{"formula": "orthorhombic perovskite SrSnO3", "sg": "No. 62", "xc": "PET-OMat-S (machine-learned potential)", "cell volume [Å³]": 275.5, "number of formula units Z": 4}
{"formula": "SrMgF4", "sg": "No. 36", "xc": "r2SCAN+rVV10", "cell volume (24 atoms) [Å³]": 313.7}
{"formula": "InHgBi2As2", "sg": "Pm", "xc": "DFT (r2SCAN)", "cell volume (Z = 1) [Å³]": 164.7, "volume per atom [Å³]": 27.44}
{"formula": "PbSO", "sg": "No. 198", "xc": "SevenNet-0 (machine-learned potential)", "cell volume (Z = 4) [Å³]": 222.4}
{"formula": "Li4SrB2O6", "sg": "No. 136", "xc": "MACE-MPA-0+D3(BJ) (machine-learned potential)", "cell volume (Z = 2) [Å³]": 278.7, "volume per atom [Å³]": 10.72}
{"formula": "TiHfTaGe6", "sg": "P2", "xc": "MACE-MPA-0 (machine-learned potential)", "cell volume [Å³]": 149.5, "number of atoms in the cell": 9}
{"formula": "TaAsO", "sg": "P21/c", "xc": "hybrid DFT (HSE06)", "cell volume (Z = 4) [Å³]": 183.8}
{"formula": "Pd2SiGe5P4", "sg": "No. 1", "xc": "PET-MAD-S 1.6 (machine-learned potential)", "cell volume [Å³]": 222.3, "number of atoms in the cell": 12}
{"formula": "Mg3HfZrTiN6", "sg": "C2", "xc": "MACE-MPA-0 (machine-learned potential)", "cell volume [Å³]": 263.7, "number of formula units Z": 2}
{"formula": "Ru3Ni2Al5", "sg": "No. 10", "xc": "DFT (PBEsol)", "cell volume [Å³]": 126.4, "number of formula units Z": 1, "volume per atom [Å³]": 12.64}
{"formula": "PbB2ZrO6", "sg": "No. 148", "xc": "SevenNet-l3i5 (machine-learned potential)", "cell volume (hexagonal axes, 30 atoms) [Å³]": 384.0, "volume per atom [Å³]": 12.80}
{"formula": "MgCd4Te5", "sg": "No. 119", "xc": "optB86b-vdW", "cell volume [Å³]": 697.3, "number of formula units Z": 2}
{"formula": "CoSb2Te5", "sg": "No. 12", "xc": "r2SCAN+rVV10", "cell volume [Å³]": 464.8, "number of formula units Z": 2}
{"formula": "BiSeBr", "sg": "No. 156", "xc": "HSE06+D3", "cell volume [Å³]": 96.94, "number of formula units Z": 1}
{"formula": "Al2Si2O7", "sg": "No. 12", "xc": "DFT (r2SCAN)", "cell volume (22 atoms) [Å³]": 215.2}
{"formula": "NaIn3As2Se2", "sg": "No. 115", "xc": "r2SCAN+rVV10", "cell volume (8 atoms) [Å³]": 233.8}